First-principles data

With GGA-PBEsol, we obtain for HfCoPdIn (space group #129) a MAE (positive for easy axis) of 0.030 meV/atom, a magnetocrystalline anisotropy energy per unit volume (positive values favor an easy axis) of 0.299 MJ/m³, an orbital moment of the most magnetic element of 0.059 μ_B and a configurational energy (F$\bar{4}$3m ordering taken as zero) of -57.71 meV/atom. Calculations on FeCoPt (space group #194) (at 6 GPa) with GGA-PBEsol (remark: doubtful) yield a MAE (positive for easy axis) of -2.815 meV/atom and a magnetocrystalline anisotropy energy per unit volume (positive values favor an easy axis) of -37.09 MJ/m³. Calculations on MoFePt$_{2}$ (space group #123) with GGA-PBEsol (remark: doubtful) yield a MAE (positive for easy axis) of 0.215 meV/atom and a magnetocrystalline anisotropy energy per unit volume (positive values favor an easy axis) of 2.434 MJ/m³. Calculations on MnTaMoIr (space group #131) with rVV10 (remark: doubtful) yield a MAE (positive for easy axis) of 0.049 meV/atom and a magnetocrystalline anisotropy energy per unit volume (positive values favor an easy axis) of 0.503 MJ/m³.